DFT results

| formula | symmetry | case | theory | remark | result |
|---|---|---|---|---|---|
| Ba3Ag8In3 | C2/m | - | r2SCAN | - | bulk modulus B 47 GPa |
| HfZrFe4 | F-43m | - | r2SCAN | - | Hf magnetic moment -0.60 Bohr magnetons; Zr magnetic moment -0.69 Bohr magnetons; Fe magnetic moment 2.49 Bohr magnetons |
| Rb2KInF6 | P21/c | electrons | r2SCAN + SOC | - | peak relaxation-time-normalized power factor at 300 K 3.2 ×10¹⁰ W/(m K² s); peak relaxation-time-normalized power factor at 600 K 8.7 ×10¹⁰ W/(m K² s); peak relaxation-time-normalized power factor at 900 K 16 ×10¹⁰ W/(m K² s) |
| CdInAsS | R3m | - | r2SCAN+rVV10, quasi-harmonic to first order | - | r²SCAN linear thermal expansion coefficient α_c at 300 K 4.3 ppm/°C |
| NbBr4 | C2/m | at 600 K | r2SCAN+rVV10 | - | intragranular κ_lat along the a axis (grain size 100 nm) 0.31 W/(m·K); single-grain lattice thermal conductivity κ_l (b axis, 100 nm grain) 1.8 W/(m·K); single-grain lattice thermal conductivity κ_l (c axis, 100 nm grain) 0.32 W/(m·K) |
| LiNbO3-type FeScO3 | - | - | r2SCAN+U | - | % change in a per 1% change in cell volume 0.27; linear strain along c (%) per 1% increase in volume 0.47 |
| Bi2Te3 | P-3m1 | - | HSE06 with spin-orbit coupling | - | E_g (HSE06+SOC) 0.18 eV; E_inv (HSE06, negative for inverted bands) -0.32 eV; HSE06 topological band gap 0.18 eV |
| pyrochlore Nd2Zr2O7 | - | - | r2SCAN+D4 | the highest of several | ω_LO(Γ) 671 1/cm |
| ZrVO4 | P21/c | - | r2SCAN+U | - | bulk modulus B 225 GPa |
| NaCrBr4 | C2/m | - | r2SCAN+U+rVV10 | - | effective hole mass parallel to b 0.75 m₀; effective mass of holes in a direction inclined at 24° to [101] 2.8 m₀ |
| KAsOF4 | P21/c | mobile electrons | HSE06 + SOC | - | Seebeck coefficient α for a doping density of 1e+18/cm³ at 600 K -552 uV/K; Seebeck coefficient α for a doping density of 1e+19/cm³ at 600 K -355 uV/K; Seebeck coefficient α for a doping density of 1e+20/cm³ at 600 K -169 uV/K; Seebeck coefficient α for a doping density of 1e+21/cm³ at 600 K -44 uV/K |
| BeO | P42/mnm | O vacancy | r2SCAN with HSE06 band edges | further charges may be stable | double donor level (2+/+) above E_v 3.82 eV; double donor level (2+/+) below E_c 5.32 eV; donor level (+/0) above E_v 4.10 eV; donor level (+/0) below E_c 5.04 eV; transition level (0/2−) above E_v 8.09 eV; transition level (0/2−) below E_c 1.04 eV |
| Sc5Pt4Li | P4/mmm | -2.4% biaxial strain in the (001) plane | r2SCAN | - | out-of-plane strain ε_⊥ for the (001) orientation 4.142 % |
| FrTl2NbS4 | I-42m | - | HSE06 | - | calculated band gap 3.24 eV |
| Rb3PaNp2Se6 | C2/m | - | r2SCAN+rVV10 | - | Np 5f orbital occupancy per atom 4.2; Np 5f-band center vs. E_F (occupied states) -1.55 eV; Se 4p orbital occupancy per atom 4.7; Se 4p-band center vs. E_F (occupied states) -3.86 eV |
| Cu2GaBS4 | I-4 | - | r2SCAN | - | c_V(298 K) 0.499 J g⁻¹ K⁻¹ |